[HSE06+D3] GaAgP2S6 [C2]: unit-cell volume = 417.7 Å³, number of atoms in the cell = 20